Simulation summary

According to r2SCAN+DMFT at 600 K with no U on the anions, paramagnetic, at long wavelengths, Nb<sub>2</sub>VO<sub>4</sub> in Pnnm (double counting: following, bands: r2scan, kelvin: 600, wavelength: 633) has a static electronic refractive index (DFT+DMFT) of 3.04.